According to r2SCAN+rVV10, SbPoBr (P3m1) has a nearest neighbours (Sb–Po) of 3.03 Å and a nearest neighbours (Sb–Br) of 3.11 Å.
According to r2SCAN+U, VSrNaF6 (P312) has a nearest neighbours (V–F) of 1.95 Å, a nearest neighbours (Na–F) of 2.25 Å and a nearest neighbours (Sr–F) of 2.44 Å.
At the r2SCAN+rVV10 level, Ho2LaNa3Te6 (C2/m) shows a nearest neighbours (Ho–Te) of 3.07 Å, a nearest neighbours (Na–Te) of 3.15 Å and a nearest neighbours (La–Te) of 3.20 Å.
At the r2SCAN+rVV10 level, TlH3S (Pmc21) shows a nearest neighbours (H–H) of 0.75 Å, a nearest neighbours (H–S) of 1.34 Å and a nearest neighbours (Tl–S) of 3.05 Å.
At the r2SCAN meta-GGA level, CsCl-type CdSr shows a nearest neighbours (Sr–Cd) of 3.50 Å.
At the r2SCAN meta-GGA level, Zn6Au5Pt (Immm) shows a nearest neighbours (Pt–Zn) of 2.64 Å and a nearest neighbours (Au–Zn) of 2.69 Å.
According to r2SCAN meta-GGA, ordered TiNiCuIn0.5Ga0.5 (P-4m2) has a nearest neighbours (Cu–Ga) of 2.54 Å, a nearest neighbours (Ti–Cu) of 2.54 Å, a nearest neighbours (Ti–Ni) of 2.54 Å and a nearest neighbours (Ni–In) of 2.67 Å.
According to r2SCAN meta-GGA, AuNiSc2 (P4/mmm) has a nearest neighbours (Sc–Ni) of 2.76 Å and a nearest neighbours (Sc–Au) of 2.91 Å.
According to r2SCAN meta-GGA, BiSn3Pt4Ba2 (P-4m2) has a nearest neighbours (Pt–Sn) of 2.69 Å, a nearest neighbours (Pt–Bi) of 2.79 Å and a nearest neighbours (Ba–Pt) of 3.54 Å.
At the r2SCAN meta-GGA level, Sc2Eu3Sb3O14 (Cm) shows a nearest neighbours (Sb–O) of 1.94 Å, a nearest neighbours (Sc–O) of 1.99 Å and a nearest neighbours (Eu–O) of 2.37 Å.
At the r2SCAN meta-GGA level, α-quartz BeF2 (P3121) shows a nearest neighbours (Be–F) of 1.55 Å.
At the r2SCAN+U level, Li3CoB2O6 (P-1) shows a nearest neighbours (B–O) of 1.34 Å, a nearest neighbours (Co–O) of 1.82 Å and a nearest neighbours (Li–O) of 1.90 Å.
According to r2SCAN+U, UAgF6 (R-3) has a nearest neighbours (U–F) of 2.09 Å and a nearest neighbours (Ag–F) of 2.42 Å.
According to r2SCAN meta-GGA, Sc5GeTe4 (I4/m) has a nearest neighbours (Sc–Ge) of 2.64 Å and a nearest neighbours (Sc–Te) of 2.92 Å.
At the r2SCAN+rVV10 level, Cd2Ca2KSb3 (Pnma) shows a nearest neighbours (Cd–Sb) of 2.79 Å, a nearest neighbours (Ca–Sb) of 3.19 Å and a nearest neighbours (K–Sb) of 3.37 Å.
According to r2SCAN+rVV10, SnCs2I4Br2 (C2/m) has a nearest neighbours (Sn–Br) of 2.65 Å, a nearest neighbours (Sn–I) of 2.86 Å and a nearest neighbours (Cs–Br) of 3.87 Å.
According to r2SCAN meta-GGA, Na3RhF7 (Cm) has a nearest neighbours (Rh–F) of 1.90 Å and a nearest neighbours (Na–F) of 2.11 Å.
At the r2SCAN+rVV10 level, La5TlTe4 (I4/m) shows a nearest neighbours (Tl–La) of 3.20 Å and a nearest neighbours (La–Te) of 3.24 Å.
At the r2SCAN meta-GGA level, BaEu2PdO5 (P4/mbm) shows a nearest neighbours (Pd–O) of 1.99 Å, a nearest neighbours (Eu–O) of 2.27 Å and a nearest neighbours (Ba–O) of 2.95 Å.
At the r2SCAN+rVV10 level, Ba(SCN)Cl·H2O (Pnma) shows a nearest neighbours (O–H) of 0.97 Å, a nearest neighbours (C–N) of 1.17 Å, a nearest neighbours (C–S) of 1.63 Å, a nearest neighbours (Ba–O) of 2.70 Å and a nearest neighbours (Ba–Cl) of 3.16 Å.
At the r2SCAN meta-GGA level, Ga5Ag3 (Pmm2) shows a nearest neighbours (Ga–Ga) of 2.82 Å and a nearest neighbours (Ag–Ga) of 2.85 Å.
According to r2SCAN meta-GGA, ZnNi3Sc4 (P4/mmm) has a nearest neighbours (Sc–Ni) of 2.73 Å and a nearest neighbours (Sc–Zn) of 2.80 Å.
According to r2SCAN meta-GGA, K2Sr3Si3O10 (C2/c) has a nearest neighbours (Si–O) of 1.60 Å, a nearest neighbours (Sr–O) of 2.44 Å and a nearest neighbours (K–O) of 2.75 Å.
According to r2SCAN meta-GGA, Bi3Au4Pd2 (C2/m) has a nearest neighbours (Au–Bi) of 2.87 Å and a nearest neighbours (Pd–Bi) of 2.89 Å.